[r²SCAN+rVV10] W10Si20N40Se3 (C2): net magnetic moment = 0.00 μB/formula unit